Computed values

LaIrGa3 (No. 107) was studied in vdW-DF2, where its cell volume V equals 225.4 Å³ and its number of atoms in the cell equals 10.
Sc3AlN4 (No. 31) was studied in DFT (r2SCAN), where its cell volume V equals 882.4 Å³ and its number of formula units Z equals 10.
Pt2S3Se (No. 6) was studied in r2SCAN+D3(BJ), where its cell volume V equals 115.1 Å³ and its number of formula units Z equals 1.
Sc2TaNbO8 (No. 82) was studied in DFT (r2SCAN), where its cell volume V (24 atoms) equals 263.2 Å³.
Within PBE+D3(BJ), Bi3SbSeTe5 (Pm) is found to have a cell volume V (Z = 1) of 322.4 Å³.
Within OFR2, YZrN2 (No. 123) is found to have a cell volume V (4 atoms) of 51.99 Å³.
Ga11ZrO18 (No. 8) was studied in DFT (r2SCAN), where its cell volume V (60 atoms) equals 660.0 Å³.
AlB2N3 (No. 187) was studied in PBE+D3(BJ), where its cell volume V (Z = 2) equals 128.2 Å³.
Ta6ZrC7 (No. 71) was studied in DFT (r2SCAN), where its cell volume V equals 317.5 Å³, its number of formula units Z equals 2 and its volume per atom equals 11.34 Å³.
Within r2SCAN+rVV10, La6P5S (C2/m) is found to have a cell volume V (24 atoms) of 654.0 Å³.
Within DFT (r2SCAN), Cs2MgSiO4 (No. 36) is found to have a cell volume V (32 atoms) of 601.0 Å³ and a volume per atom of 18.78 Å³.
SrAuSi3 (No. 107) was studied in DFT (r2SCAN), where its cell volume V (Z = 2) equals 194.1 Å³.
Rb2CdTiO4 (No. 82) was studied in hybrid DFT (HSE06), where its cell volume V equals 303.7 Å³, its number of atoms in the cell equals 16 and its volume per atom equals 18.98 Å³.
Within MACE-MPA-0 (machine-learned potential), MnFe3 (No. 225) is found to have a cell volume V (16 atoms) of 180.3 Å³.
WO3 (No. 113) was studied in DFT-PBEsol, where its cell volume V equals 223.3 Å³ and its number of formula units Z equals 4.
Na2ZnSn3 (Cm) was studied in DFT (r2SCAN), where its cell volume V equals 313.1 Å³ and its number of formula units Z equals 2.